We ran HSE06 hybrid DFT on the Ca_Ga–Fe_Ga complex in β-gallia (C2/m, #12) (remark: shallow levels aren't counted) and found that its highest stable charge state is 1 e and its q_min (most negative stable charge) is -1 e. We ran HSE06 hybrid DFT on Al on C's site next to As on C's site in C (Fd-3m) (remark: shallow levels aren't counted) and found that its highest stable charge state is 2 e and its q_min (most negative stable charge) is 0 e.